Calculated properties

With r²SCAN, we obtain for Hf3Ge2 [P4/mbm] a volume of the conventional unit cell (10 atoms) of 187.5 Å³.
Calculations on Pt3TeO2Se3 [Cm] with r2SCAN+rVV10 yield a volume of the conventional unit cell of 342.9 Å³, a number of atoms in the cell of 18 and a volume per atom of 19.05 Å³.
Calculations on LaAlSi [I41md] with r2SCAN+SOC yield a volume of the conventional unit cell of 275.8 Å³ and a number of atoms in the cell of 12.
Calculations on Ca2LaPt2PdGa3 [Amm2] with HSE12 yield a volume of the conventional unit cell (Z = 2) of 371.6 Å³ and a volume per atom of 20.65 Å³.
Calculations on Mn8Sn5 [Pnma] with r²SCAN yield a volume of the conventional unit cell (Z = 4) of 959.4 Å³ and a volume per atom of 18.45 Å³.
Calculations on BeGaB [F-43m] with r2SCAN+SOC yield a volume of the conventional unit cell of 123.2 Å³, a number of atoms in the cell of 12 and a volume per atom of 10.27 Å³.
Calculations on wolframite-type MgMoO4 [P2/c] with PET-MAD-S 1.6 (machine-learned potential) yield a volume of the conventional unit cell of 130.6 Å³ and a number of atoms in the cell of 12.
With GFN1-xTB (tight binding), we obtain for Sn3Ge5 [R3m] a volume of the conventional unit cell (hexagonal axes) of 662.8 Å³ and a number of formula units Z of 3.
With BLYP, we obtain for Ta2Ag [P-3m1] a volume of the conventional unit cell (Z = 1) of 56.70 Å³.
With r²SCAN, we obtain for Re8OsPt [P-3m1] a volume of the conventional unit cell (Z = 4) of 584.4 Å³.
Calculations on Zn2GaMoO5 [R3m] with r2SCAN+U yield a volume of the conventional unit cell (hexagonal axes, Z = 3) of 311.0 Å³.
With PBEsol, we obtain for TiNbGe2Si2 [F222] a volume of the conventional unit cell (24 atoms) of 357.1 Å³ and a volume per atom of 14.88 Å³.
Calculations on Ta5VRhSb [Pmm2] with r2SCAN+rVV10 yield a volume of the conventional unit cell (8 atoms) of 136.8 Å³ and a volume per atom of 17.09 Å³.
Calculations on PbSc4Hf2O12 [P-1] with r²SCAN yield a volume of the conventional unit cell (19 atoms) of 225.2 Å³.
Calculations on MgCuSi [Pnma] with r²SCAN yield a volume of the conventional unit cell (Z = 4) of 181.4 Å³.
With PET-MAD-S 1.6 (machine-learned potential), we obtain for Tl2Pb2S3 [C2/m] a volume of the conventional unit cell of 410.9 Å³ and a number of formula units Z of 2.
Calculations on ScAl3N4 [P3m1] with r²SCAN yield a volume of the conventional unit cell (8 atoms) of 90.92 Å³.
Calculations on CoPtNi4 [P2/m] with PBEsol (remark: doubtful: it relaxed to a cell whose proportions differ from the given one's by over 8%) yield a volume of the conventional unit cell of 67.68 Å³ and a number of formula units Z of 1.
With LDA, we obtain for AlPO4 [P2_1] a volume of the conventional unit cell (12 atoms) of 172.3 Å³.
Calculations on cubic ZnSe with revPBE+D3(BJ) yield a volume of the conventional unit cell (Z = 4) of 179.1 Å³ and a volume per atom of 22.38 Å³.
Calculations on C20H28Br2O4 [P2_1/c] with r2SCAN+D3(BJ) yield a volume of the conventional unit cell of 1025 Å³ and a number of atoms in the cell of 108.
Calculations on TiSb2 [P4/nmm] with TPSS yield a volume of the conventional unit cell of 134.4 Å³ and a number of formula units Z of 2.
With PET-OMat-S (machine-learned potential), we obtain for Sc5Sb4S [I4/m] a volume of the conventional unit cell of 479.7 Å³ and a number of atoms in the cell of 20.
Calculations on Zr3RuLiZn [I4/mmm] with HSE06 yield a volume of the conventional unit cell of 431.5 Å³ and a number of atoms in the cell of 24.